| crystal | symmetry | theory | result |
|---|---|---|---|
| tetragonal intermetallic PtNi₂Zn | I4̄m2 | LDA | unit-cell volume 95.31 Å³; number of atoms in the cell 8 |
| spinel Yb₂CdS₄ | - | PBE+D3 | unit-cell volume (56 atoms) 1352 Å³ |